Formula; Space group; System; Method; Remark; Result
Fd3̄m LaRu₂(110) on a Pnma Bi₂S₃(100) substrate; -; -; r2SCAN+rVV10 with HSE06 band edges; this method failed a lab check: a barrier's change between two metals on one substrate; "n-type SBH 0.0281 eV; p-type SBH 1.60 eV"
BaYCuTe3; Cmcm; electrons; HSE06 + spin-orbit coupling; -; "300 K Seebeck coefficient when doped to 1e+18 carriers per cubic centimeter -405 μV K⁻¹; 300 K Seebeck coefficient when doped to 1e+19 carriers per cubic centimeter -214 μV K⁻¹; 300 K Seebeck coefficient when doped to 1e+20 carriers per cubic centimeter -70 μV K⁻¹"
CaRh₂O₄; Pnma; n-type carriers; r2SCAN + spin-orbit coupling; The undoped crystal's own electrons and holes change the coefficient by 10 μV/K or more up to 10¹⁸ per cm³ at 900 K, and the second set's often at heavier doping and lower temperature too. Those values hang on the gap, and on giving electrons and holes the same relaxation time. r2SCAN usually makes a gap too narrow. HSE06 gives these bands a gap of 2.76 eV; "900 K Seebeck coefficient when doped to 1e+18 carriers per cubic centimeter -695 μV K⁻¹; 900 K Seebeck coefficient when doped to 1e+19 carriers per cubic centimeter -549 μV K⁻¹; 900 K Seebeck coefficient when doped to 1e+20 carriers per cubic centimeter -357 μV K⁻¹; 900 K Seebeck coefficient when doped to 1e+21 carriers per cubic centimeter -191 μV K⁻¹"
HfCrAs₂; P3̄m1; -; r²SCAN; -; average interband ε₂ between 800 and 2500 nm 30
Ag₂ZnZr₂F₁₄; C2/m; -; r²SCAN; -; "cohesive energy 4.57 eV atom⁻¹; density ρ 4.42 g/cm³"
Sc₈CAs₃Te₄; R3̄m; -; r²SCAN; -; V/N 21.8 A^3/atom
Pnma TaVO₅(101)/R3̄m MgB₉N(101̄1) interface; -; -; r2SCAN+rVV10 with HSE06 band edges; -; "VBM of TaVO₅ relative to MgB₉N -2.97 eV; CBM of TaVO₅ relative to MgB₉N -1.83 eV"
Cr₂Ti₄O₁₁; P1̄; -; HSE; -; largest sphere-integrated Cr moment magnitude 2.40 μ_B
InGa₄P₄Sb; R3m; -; PET-MAD-S 1.6 (machine-learned potential); without LO-TO splitting; highest optical phonon frequency at Γ 381 cm^-1
Ca2LuReO6; P21/c; -; r²SCAN; -; "V_zz at the Ca nucleus -2.25 ×10²¹ V/m²; EFG asymmetry parameter η at the Ca site 0.36; magnitude of e²qQ/h at the Ca site 2.22 MHz; max. NQR freq. (Ca) 0.470 MHz; V_zz at the Lu nucleus -10.6 ×10²¹ V/m²; EFG asymmetry parameter η at the Lu site 0.65"
KScS₂; P3̄m1; -; HSE; without LO-TO splitting; highest optical phonon frequency at Γ 350 cm^-1
KTlSnF₆; P3̄1c; -; HSE; -; "theoretical smallest direct gap 5.74 eV; theoretical E_g^SOC 5.46 eV; theoretical direct gap E_g,dir with spin-orbit coupling included 5.60 eV"